{"compound": "aluminum zirconium molybdenum sulfide AlZrMoS5", "space_group": "R-3m", "method": "r²SCAN+rVV10", "absolute DOS spin polarization at EF [%]": 61}